DFT results

At the PBEsol level, Pb7HgSe7Te (P3m1, trigonal) shows a unit cell volume of 559.0 Å³ and a number of formula units Z of 1.